1. ThC (Cmcm): r2SCAN unit cell volume 156.7 Å³, number of atoms in the cell 8
2. Fe5CuO8 (R-3m): PBE (remark: not the ground state) unit cell volume (hexagonal axes) 452.3 Å³, number of atoms in the cell 42
3. Zn2CdTeO6 (R3): SevenNet-l3i5+D3(BJ) (machine-learned potential) unit cell volume (hexagonal axes) 355.9 Å³, number of formula units Z 3, volume per atom 11.86 Å³
4. MgSc2Pd3 (P4/mmm): r2SCAN unit cell volume 103.3 Å³, number of atoms in the cell 6, volume per atom 17.22 Å³
5. La4AlGa3O12 (P-1): HISS unit cell volume 227.7 Å³, number of formula units Z 1
6. double perovskite LiLa2SbO6: HSE06 unit cell volume 258.0 Å³, number of formula units Z 2
7. MgNbCo2 (P4/mmm): r2SCAN unit cell volume (4 atoms) 58.00 Å³, volume per atom 14.50 Å³
8. Zr2Si2TeSe (P4mm): r2SCAN+rVV10 unit cell volume 122.8 Å³, number of atoms in the cell 6
9. iron (Fm-3m): PBEsol (remark: doubtful) unit cell volume (4 atoms) 39.44 Å³
10. 2H-tin disulfide (P-3m1): PET-OMat-S+D3(BJ) (machine-learned potential) unit cell volume (3 atoms) 67.81 Å³, volume per atom 22.60 Å³
11. CaEuBe3O5 (P3): r2SCAN unit cell volume 118.0 Å³, number of formula units Z 1
12. MoTe7S16 (R-3m): HSE06+D3 unit cell volume (hexagonal axes, Z = 3) 1644 Å³, volume per atom 22.83 Å³
13. LiLa2NiO6 (R-3): PBEsol unit cell volume (hexagonal axes, 30 atoms) 325.5 Å³
14. LiAgI2O6 (P3): PBE unit cell volume 169.0 Å³, number of formula units Z 1
15. BaPbCdO2Br2 (Cm): HSE06 unit cell volume 351.2 Å³, number of formula units Z 2, volume per atom 25.09 Å³
16. Pd3Al (Pm-3m): EAM (force field) unit cell volume (4 atoms) 60.63 Å³